r²SCAN gives Cu2Mg(PO4)2 (space group P1, triclinic) (T/K = 300) a frequency at 50% cumulative lattice thermal conductivity of 62 cm^-1 and a frequency at 90% cumulative lattice thermal conductivity of 175 cm^-1.

r2SCAN+rVV10 predicts that orthorhombic SiS2 (space group Ibam) (at 600 K) has a frequency at 50% cumulative lattice thermal conductivity of 146 cm^-1 and a frequency at 90% cumulative lattice thermal conductivity of 327 cm^-1.

r2SCAN+rVV10 gives BiSbTe (space group Pnma) (at 300 K) a frequency at 50% cumulative lattice thermal conductivity of 32 cm^-1 and a frequency at 90% cumulative lattice thermal conductivity of 111 cm^-1.

r2SCAN+rVV10 gives SnSe2 (tin diselenide) (space group I-42d, tetragonal) (T/K = 600) a frequency at 50% cumulative lattice thermal conductivity of 29 cm^-1 and a frequency at 90% cumulative lattice thermal conductivity of 88 cm^-1.

r²SCAN predicts that Ho(SeO3)Cl (space group Pnma, orthorhombic) (T/K = 300) has a frequency at 50% cumulative lattice thermal conductivity of 44 cm^-1 and a frequency at 90% cumulative lattice thermal conductivity of 146 cm^-1.

r2SCAN+rVV10 predicts that KSmS2 (space group R-3m) (at 300 K) has a frequency at 50% cumulative lattice thermal conductivity of 65 cm^-1 and a frequency at 90% cumulative lattice thermal conductivity of 126 cm^-1.

r²SCAN predicts that BaLaBS4 (space group P21/m, monoclinic) (T/K = 300) has a frequency at 50% cumulative lattice thermal conductivity of 35 cm^-1 and a frequency at 90% cumulative lattice thermal conductivity of 177 cm^-1.

r²SCAN predicts that MgTeO4 (space group P2/c, monoclinic) (T/K = 300) has a frequency at 50% cumulative lattice thermal conductivity of 83 cm^-1 and a frequency at 90% cumulative lattice thermal conductivity of 274 cm^-1.

r2SCAN+U predicts that ZnVSiO5 (space group P-1, triclinic) (T/K = 300) has a frequency at 50% cumulative lattice thermal conductivity of 73 cm^-1 and a frequency at 90% cumulative lattice thermal conductivity of 316 cm^-1.

r2SCAN+rVV10 predicts that Ba3NbP3O (space group Pnma, orthorhombic) (T/K = 600) has a frequency at 50% cumulative lattice thermal conductivity of 32 cm^-1 and a frequency at 90% cumulative lattice thermal conductivity of 77 cm^-1.

r²SCAN predicts that Na4Cd2Si3O10 (space group C2/c) (at 300 K) has a frequency at 50% cumulative lattice thermal conductivity of 49 cm^-1 and a frequency at 90% cumulative lattice thermal conductivity of 156 cm^-1.

r²SCAN predicts that NiCN2 (nickel carbodiimide) (space group P63/mmc, hexagonal) (T/K = 300) has a frequency at 50% cumulative lattice thermal conductivity of 101 cm^-1 and a frequency at 90% cumulative lattice thermal conductivity of 213 cm^-1.

r2SCAN+U gives Y2Co(SO4)2(TeO3)2 (space group P-1) (at 300 K) a frequency at 50% cumulative lattice thermal conductivity of 42 cm^-1.

r2SCAN+rVV10 predicts that CuZn(OH)3Cl (space group P21/m, monoclinic) (T/K = 300) has a frequency at 50% cumulative lattice thermal conductivity of 48 cm^-1 and a frequency at 90% cumulative lattice thermal conductivity of 152 cm^-1.

r²SCAN predicts that Sr2TeF2 (space group I4/mmm, tetragonal) (T/K = 300) has a frequency at 50% cumulative lattice thermal conductivity of 61 cm^-1 and a frequency at 90% cumulative lattice thermal conductivity of 167 cm^-1.

r2SCAN+rVV10 gives ZrP2S7 (space group Fddd, orthorhombic) (T/K = 300) a frequency at 50% cumulative lattice thermal conductivity of 33 cm^-1 and a frequency at 90% cumulative lattice thermal conductivity of 97 cm^-1.

r²SCAN gives Mg3Al2N4 (space group C2/c, monoclinic) (T/K = 300) a frequency at 50% cumulative lattice thermal conductivity of 98 cm^-1 and a frequency at 90% cumulative lattice thermal conductivity of 300 cm^-1.

r²SCAN gives NaInSe2 (space group R-3m, rhombohedral) (T/K = 300) a frequency at 50% cumulative lattice thermal conductivity of 66 cm^-1 and a frequency at 90% cumulative lattice thermal conductivity of 143 cm^-1.

r²SCAN predicts that orthorhombic gadolinium indate (T/K = 300) has a frequency at 50% cumulative lattice thermal conductivity of 60 cm^-1 and a frequency at 90% cumulative lattice thermal conductivity of 409 cm^-1.

r²SCAN gives Sr3Pd2O6 (space group C2/c, monoclinic) (T/K = 600) a frequency at 50% cumulative lattice thermal conductivity of 63 cm^-1 and a frequency at 90% cumulative lattice thermal conductivity of 170 cm^-1.

r²SCAN predicts that Sr2Mg2P3 (space group C2/m, monoclinic) (T/K = 300) has a frequency at 50% cumulative lattice thermal conductivity of 51 cm^-1 and a frequency at 90% cumulative lattice thermal conductivity of 159 cm^-1.

r2SCAN+rVV10 predicts that NaLuCl4 (space group Pbcn, orthorhombic) (T/K = 300) has a frequency at 50% cumulative lattice thermal conductivity of 27 cm^-1 and a frequency at 90% cumulative lattice thermal conductivity of 105 cm^-1.

r²SCAN predicts that Cu3AsSe2S2 (space group C2, monoclinic) (T/K = 300) has a frequency at 50% cumulative lattice thermal conductivity of 31 cm^-1 and a frequency at 90% cumulative lattice thermal conductivity of 73 cm^-1.

r²SCAN predicts that CuBSeS (space group Cc, monoclinic) (T/K = 300) has a frequency at 50% cumulative lattice thermal conductivity of 46 cm^-1 and a frequency at 90% cumulative lattice thermal conductivity of 96 cm^-1.

r2SCAN+rVV10 gives TaOF3 (space group Cmcm) (at 600 K) a frequency at 50% cumulative lattice thermal conductivity of 86 cm^-1 and a frequency at 90% cumulative lattice thermal conductivity of 775 cm^-1.

r²SCAN predicts that Na2CeCdO4 (space group P2/m, monoclinic) (T/K = 300) has a frequency at 50% cumulative lattice thermal conductivity of 61 cm^-1 and a frequency at 90% cumulative lattice thermal conductivity of 193 cm^-1.

r2SCAN+rVV10 gives PdSiS3 (space group C2/m) (at 600 K) a frequency at 50% cumulative lattice thermal conductivity of 77 cm^-1 and a frequency at 90% cumulative lattice thermal conductivity of 194 cm^-1.

r²SCAN predicts that HgIr2S4 (space group Fd-3m) (at 600 K) has a frequency at 50% cumulative lattice thermal conductivity of 41 cm^-1 and a frequency at 90% cumulative lattice thermal conductivity of 156 cm^-1.

r2SCAN+rVV10 gives Zn2GaCr3Te8 (space group R-3m, rhombohedral) (T/K = 300) a frequency at 50% cumulative lattice thermal conductivity of 31 cm^-1 and a frequency at 90% cumulative lattice thermal conductivity of 78 cm^-1.

r²SCAN gives durangite (NaAl(AsO4)F) (T/K = 300) a frequency at 50% cumulative lattice thermal conductivity of 78 cm^-1 and a frequency at 90% cumulative lattice thermal conductivity of 337 cm^-1.

r²SCAN gives La2Pd2AsPO2 (space group P4mm, tetragonal) (T/K = 300) a frequency at 50% cumulative lattice thermal conductivity of 57 cm^-1 and a frequency at 90% cumulative lattice thermal conductivity of 332 cm^-1.

r2SCAN+rVV10 predicts that MnSbSe4 (space group C2/m, monoclinic) (T/K = 300) has a frequency at 50% cumulative lattice thermal conductivity of 48 cm^-1 and a frequency at 90% cumulative lattice thermal conductivity of 98 cm^-1.